First-principles data

- GaRhF₆ (space group R3̄): DFT-r2SCAN volume of the unit cell (hexagonal axes) 278.4 Å³, number of atoms in the cell 24, volume per atom 11.60 Å³
- LaPO4 (space group I41/a): MACE-MPA-0 (machine-learned potential) cell volume 301.9 Å³, number of formula units Z 4, volume per atom 12.58 Å³
- AlBP₂ (space group Cm): PET-OMat-S (machine-learned potential) volume of the unit cell (16 atoms) 281.6 Å³
- Ba2STe (space group P4/mmm): MS0 conventional cell volume 156.0 Å³, number of formula units Z 1
- α-ZrCr₂: r2SCAN+D3 cell volume V 386.2 Å³, number of formula units Z 8
- Bi₄InSbTe₉ (space group Cm): PBE+D3(BJ) volume of the unit cell 981.7 Å³, number of formula units Z 2
- Ba8Zr3Sb4O24 (space group I4/mmm): DFT-r2SCAN volume of the unit cell (78 atoms) 1143 Å³
- BaLaAgS₃ (space group Cmcm): PET-OMat-S (machine-learned potential) unit cell volume (24 atoms) 639.8 Å³